First-principles data

NbNiPt (space group C2/c) / PBEsol / cell volume 170.2 Å³ / number of formula units Z 4
PtS2 (space group P-3m1) / GFN1-xTB (tight binding) / cell volume (Z = 1) 48.54 Å³
hexagonal close-packed Tl / PBE+D3 / cell volume (2 atoms) 59.12 Å³ / volume per atom 29.56 Å³
Al2InGaN4 (space group Amm2) / HSE06 / cell volume 189.0 Å³ / number of formula units Z 2
Cs2SnH6 (space group Fm-3m) / r2SCAN / cell volume 714.2 Å³ / number of atoms in the cell 36
Hf2Co17 (space group R-3m) / r2SCAN / cell volume (hexagonal axes) 679.4 Å³ / number of atoms in the cell 57
YSc2Ir (space group Cmcm) / r2SCAN / cell volume 371.4 Å³ / number of atoms in the cell 16 / volume per atom 23.21 Å³
Pd2AgSn2 (space group P3m1) / PET-OMat-S (machine-learned potential) / cell volume 100.7 Å³ / number of atoms in the cell 5 / volume per atom 20.14 Å³
SnPtTe4 (space group C2/m) / r²SCAN+rVV10 / cell volume 348.6 Å³ / number of atoms in the cell 12 / volume per atom 29.05 Å³
C16H14CdN6 (space group P21/c) / r²SCAN+rVV10 / cell volume 726.7 Å³ / number of atoms in the cell 74
Si4CSnGe2 (space group Cm) / PBEsol / cell volume (16 atoms) 308.9 Å³
cubic PbHfO3 (space group Pm-3m) / TPSS / cell volume 70.30 Å³ / number of atoms in the cell 5 / volume per atom 14.06 Å³